Simulation summary

We ran PBE on lead titanium niobium oxide (Pb2TiNbO6) [P4/mmm] and found that its unit cell volume (10 atoms) is 130.6 Å³ and its volume per atom is 13.06 Å³.

We ran MACE-MPA-0 (machine-learned potential) on cadmium gallium bismuth telluride (CdGa4Bi4Te) [R3m] and found that its unit cell volume (hexagonal axes) is 996.2 Å³ and its number of atoms in the cell is 30.

When molybdenum cobalt nickel silicide (Mo2CoNi2Si4) [Imm2] is calculated with HSE06, the volume of the unit cell (18 atoms) is 246.4 Å³.

We ran r2SCAN on barium chromium nitride (Ba3CrN3) [P63/m] and found that its cell volume V is 328.0 Å³ and its number of atoms in the cell is 14.

We ran PET-OMat-S (machine-learned potential) on LaGa2 [P6/mmm] and found that its cell volume (Z = 1) is 72.43 Å³ and its volume per atom is 24.14 Å³.

We ran PET-OMat-S (machine-learned potential) on bismuth iron aluminum oxide (Bi2FeAlO6) [P4/mmm] and found that its unit cell volume is 111.0 Å³ and its number of atoms in the cell is 10.

When Al4As3Sb [Pmm2] is calculated with GFN1-xTB (tight binding), the unit cell volume (8 atoms) is 180.0 Å³.

We ran r2SCAN on calcium yttrium arsenide (CaYAs2) [R-3m] and found that its unit cell volume (hexagonal axes, 12 atoms) is 309.4 Å³.

We ran PET-OMAD-S (machine-learned potential) on intermetallic TiNb2Ru3 [P4/mmm] and found that its volume of the conventional unit cell (Z = 1) is 89.93 Å³.

When beryllium cadmium telluride (Be3CdTe4) [P-43m] is calculated with AM05, the cell volume (Z = 1) is 199.9 Å³.

We ran r2SCAN on lanthanum palladium arsenide (La2Pd6As) [Fm-3m] and found that its cell volume V (Z = 4) is 697.3 Å³ and its volume per atom is 19.37 Å³.

We ran r²SCAN+rVV10 on Ce4SbTe3 [I4/mmm] and found that its cell volume V (Z = 2) is 529.4 Å³.